DFT results

At the rVV10 level, Nb$_{4}$Si$_{3}$GeS$_{4}$ (I$\bar{4}$2m) shows a volume of the conventional unit cell of 391.4 Å³ and a number of formula units Z of 2.

At the N12 level, In5GaP2Sb4 (Cm) shows a volume of the conventional unit cell of 724.7 Å³ and a number of formula units Z of 2.